DFT results

Q: What does r²SCAN+rVV10 give for a film of ZrMo2 (111) on In4Te3 (010), lattice match 2 (remark: this method failed a lab check: work of separation)?
A: The ideal work of separation is 2.20 J m-2.

Q: What does MACE-MPA-0 (machine-learned potential) give for Zr4N5 (zirconium nitride) (C2/m, No. 12) (remark: without LO-TO splitting)?
A: The highest optical phonon frequency at Γ is 654 1/cm.

Q: What does HSE06 give for interstitial H in CsTeSe3 (P21/c)?
A: The (+/−) CTL above the VBM is 0.45 eV and the (+/−) CTL below the CBM is 0.86 eV.

Task: estimate the r2SCAN result for ordered In0.5Ga0.5As0.25P0.5Sb0.25 (P2, No. 3) (external pressure of 1.5 GPa) (remark: without LO-TO splitting).
Answer: highest optical phonon frequency at Γ 323 1/cm

Q: What does r2SCAN give for YScGa4 intermetallic (Immm, No. 71)?
A: The worst-axis ρ_0λ is 19.9 ×10⁻¹⁶ Ω m².

Q: What does r2SCAN give for Ta2V3Ge (tantalum vanadium germanide) (R-3m, No. 166)?
A: The V–V nearest-neighbor distance is 2.48 Å, the V–Ge nearest-neighbor distance is 2.55 Å and the Ta–Ge nearest-neighbor distance is 2.91 Å.

Q: What does r²SCAN + SOC give for epsilon-HfH2 (remark: The undoped crystal's own electrons and holes change the coefficient by 10 μV/K or more up to 10²¹ per cm³ at 300 K, up to 10²¹ at 600 K and up to 10²¹ at 900 K, and the second set's often at heavier doping and lower temperature too. Those values, of which some even have their sign reversed, hang on the overlap, and on giving electrons and holes the same relaxation time. r2SCAN can close a real gap. HSE06 gives these bands no gap)?
A: The thermopower S (undoped, a direction, 300 K) is -4 μV K⁻¹, the thermopower S (undoped, a direction, 600 K) is -10 μV K⁻¹, the thermopower S (undoped, a direction, 900 K) is -16 μV K⁻¹, the Seebeck coefficient S_c of the undoped material at room temperature is -5 μV K⁻¹, the Seebeck coefficient S_c of the undoped material at 600 K is -12 μV K⁻¹ and the Seebeck coefficient S_c of the undoped material at 900 K is -20 μV K⁻¹.

Task: estimate the r²SCAN+rVV10 result for La3AlSe2 (lanthanum aluminum selenide) (Immm, No. 71).
Answer: electronic density of states at the Fermi level N(E_F) 0.34 per eV per atom